Task: estimate the r²SCAN result for Rh3TaLa2Ge4 (P-4m2).
Answer: field gradient Vzz (La) 3.13 ×10²¹ V/m², field gradient's asymmetry (La) 0.71, quadrupole coupling size (La) 15.6 MHz, highest NQR line (La) 3.16 MHz, field gradient Vzz (Ta) 4.67 ×10²¹ V/m² and field gradient's asymmetry (Ta) 0.00

Q: What does r²SCAN give for ZnPtNi4 (Cmmm)?
A: The bulk modulus is 202 GPa.

Task: estimate the LDA result for a zinc orthosilicate(100) slab (I-42m) (9.4 Å film).
Answer: surface ionization energy 8.0 eV

Q: What does r²SCAN+D3(BJ)-ATM give for CdSrSSe (R3m)?
A: The volume is 25 Å³ per atom.

Q: What does r²SCAN give for In2Ag2Mg (Pmmn)?
A: The field gradient Vzz (Mg) is -0.82 ×10²¹ V/m², the field gradient's asymmetry (Mg) is 0.72, the quadrupole coupling size (Mg) is 3.94 MHz and the highest NQR line (Mg) is 1.09 MHz.

Task: estimate the HSE06 + spin-orbit coupling result for the interface of Al0.3125In0.6875As with In0.4375Al0.5625As0.375P0.625, pseudomorphic on AlP0.4375Sb0.5625(001).
Answer: hole barrier from the first layer into the second 0.367 eV, calculated first layer's gap 1.011 eV and calculated second layer's gap 1.791 eV

Task: estimate the HSE06 + spin-orbit coupling result for the interface of CdTe with Mg0.75Cd0.25Te, pseudomorphic on CdTe(110).
Answer: electron barrier from the first layer into the second 0.650 eV, hole barrier from the first layer into the second 0.485 eV, calculated first layer's gap 1.27 eV and calculated second layer's gap 2.40 eV

Task: estimate the r²SCAN+rVV10 result for Al2Se2S (I41md) (at 300 K).
Answer: lattice thermal conductivity (a) 4.4 W/(m K), lattice thermal conductivity (b) 4.4 W/(m K) and lattice thermal conductivity (c) 3.9 W/(m K)

Q: What does r²SCAN give for PtHfSi (F-43m)?
A: The formation energy is -1.1 eV per atom.

Task: estimate the r²SCAN+rVV10 result for Cd2K2SeS2 (C2/m).
Answer: distance to the next valence band 0.75 eV

Task: estimate the r²SCAN result for In3IrSc3Ge2 (P-62m).
Answer: colour CIELAB (L*) 75, colour CIELAB (a*) 4, colour CIELAB (b*) -4 and colour CIELAB (C*) 6

Task: estimate the r²SCAN result for GaIrNiV (I-4m2).
Answer: nearest neighbours (Ni–Ga) 2.60 Å, nearest neighbours (V–Ir) 2.60 Å and nearest neighbours (V–Ni) 2.60 Å